Computed values

At the DFT-PBE level, alpha-Ta shows a conventional cell volume of 36.47 Å³, a number of atoms in the cell of 2 and a volume per atom of 18.24 Å³.
According to DFT-r2SCAN, Au₃Ge₂ (P1̄) has a conventional cell volume (10 atoms) of 189.6 Å³.
At the DFT-r2SCAN level, ZnAlAsS (Pca2₁) shows a conventional cell volume of 338.9 Å³ and a number of formula units Z of 4.
At the SevenNet-l3i5 (machine-learned potential) level, Hf₃GeO (Cmcm) shows a conventional cell volume (Z = 4) of 330.0 Å³.
According to DFT-HSE06, In₂AlGa₂As₄Sb (Cm) has a conventional cell volume of 524.2 Å³ and a number of formula units Z of 2.
According to DFT-r2SCAN, Ru₃AgCu₂ (P4/mmm) has a conventional cell volume (6 atoms) of 81.60 Å³.
At the DFT-r2SCAN level, MgGa2GeN4 (Pmm2) shows a conventional cell volume of 92.97 Å³, a number of atoms in the cell of 8 and a volume per atom of 11.62 Å³.
According to Stillinger-Weber (force field), 8H-ZnS (P63mc) has a conventional cell volume (16 atoms) of 316.0 Å³.
At the GAM level, Fe2Al (P-3m1) shows a conventional cell volume (3 atoms) of 38.01 Å³.
At the DFT-r2SCAN level, Cd2Mg5O7 (R3m) shows a conventional cell volume (hexagonal axes, 42 atoms) of 547.6 Å³.
At the DFT-HSE06 level, KLiCuPO₄ (P1) shows a conventional cell volume (24 atoms) of 330.0 Å³ and a volume per atom of 13.75 Å³.
At the r²SCANh level, Cs₄MgCd₂BeAu₄Te₈ (C222) shows a conventional cell volume (Z = 2) of 1454 Å³.
According to r²SCAN+rVV10, AgTe2 (P-3m1) has a conventional cell volume (6 atoms) of 159.3 Å³.
At the PET-OMAD-S+D3(BJ) (machine-learned potential) level, MgTe (R3̄m) shows a conventional cell volume (hexagonal axes, 12 atoms) of 358.8 Å³.
At the DFT-PBE level, hexagonal La₂O₃ shows a conventional cell volume of 84.24 Å³ and a number of formula units Z of 1.
According to DFT-PBE, HfLu (P6̄m2) has a conventional cell volume (Z = 1) of 50.31 Å³.
According to DFT-PBEsol, RbCdYBrCl₅ (P1) has a conventional cell volume of 295.2 Å³, a number of atoms in the cell of 9 and a volume per atom of 32.81 Å³.
According to PET-OMat-S (machine-learned potential), fcc Ir (Fm3̄m) has a conventional cell volume of 58.06 Å³, a number of atoms in the cell of 4 and a volume per atom of 14.51 Å³.
At the DFT-r2SCAN level, Pb₃P₄ (P4̄3m) shows a conventional cell volume (Z = 1) of 193.6 Å³.
At the DFT-PBEsol level, BeCd₂Zn₂Te₅ (Imm2) shows a conventional cell volume of 580.1 Å³ and a number of atoms in the cell of 20.
At the DFT-PBEsol level, Pb₂CdBeSe₄ (P3m1) shows a conventional cell volume of 230.1 Å³, a number of atoms in the cell of 8 and a volume per atom of 28.77 Å³.
At the DFT-r2SCAN level, CdPbSSe (Pmm2) shows a conventional cell volume of 128.2 Å³, a number of atoms in the cell of 4 and a volume per atom of 32.06 Å³.
At the DFT-r2SCAN level, InGa12Al3N16 (I-43m) shows a conventional cell volume of 730.9 Å³ and a number of formula units Z of 2.
According to optB86b-vdW, K₂PdSe₂ (Immm) has a conventional cell volume (10 atoms) of 267.4 Å³ and a volume per atom of 26.74 Å³.
At the DFT-r2SCAN level, BaPt₂Al₂ (I4/mmm) shows a conventional cell volume of 216.9 Å³ and a number of atoms in the cell of 10.
According to DFT-HSE06, MgZnO2 (Pmc21) has a conventional cell volume of 94.96 Å³, a number of atoms in the cell of 8 and a volume per atom of 11.87 Å³.
At the SevenNet-0 (machine-learned potential) level, HfZrSn₂O₈ (P222) shows a conventional cell volume (12 atoms) of 140.1 Å³.
According to DFT (LDA), Mo₆AlSi (Pm3̄) has a conventional cell volume of 114.6 Å³, a number of formula units Z of 1 and a volume per atom of 14.32 Å³.
At the DFT-PBE level, SrInGe (Pnma) shows a conventional cell volume of 340.2 Å³ and a number of formula units Z of 4.
According to r²SCAN+rVV10, LaPdCu₂ (Pnma) has a conventional cell volume (16 atoms) of 293.4 Å³ and a volume per atom of 18.34 Å³.
According to DFT-PBE, Nb5MoC3P3 (P3m1) has a conventional cell volume of 161.6 Å³ and a number of atoms in the cell of 12.
At the HSE06+D3(BJ) level, AsSeI (P21/m) shows a conventional cell volume of 169.7 Å³ and a number of atoms in the cell of 6.